With DFT-PBEsol, we obtain for Nb3TaAs2P2 (space group Pmm2) a cell volume V of 130.7 Å³ and a number of formula units Z of 1. With DFT-PBE, we obtain for Ge2SiN4 (space group R3m) a cell volume V (hexagonal axes, Z = 6) of 404.2 Å³. Calculations on PbZnPdRu (space group P4mm) with MACE-MPA-0 (machine-learned potential) yield a cell volume V of 67.63 Å³, a number of atoms in the cell of 4 and a volume per atom of 16.91 Å³. With r²SCAN+D3(BJ), we obtain for PtPdS4Cl4 (space group P-1) a cell volume V (10 atoms) of 207.1 Å³ and a volume per atom of 20.71 Å³. With MS-B86bl, we obtain for Pd2B (space group I4/mcm) a cell volume V (Z = 4) of 139.7 Å³ and a volume per atom of 11.64 Å³. With DFT-r2SCAN, we obtain for MgSiO3 (space group Fmmm) a cell volume V of 634.4 Å³ and a number of formula units Z of 8. Calculations on antifluorite K2Se (space group Fm-3m) with optB88-vdW yield a cell volume V (Z = 4) of 445.9 Å³. With DFT-r2SCAN, we obtain for SrTeO4 (space group I41/a) a cell volume V of 356.9 Å³ and a number of formula units Z of 4.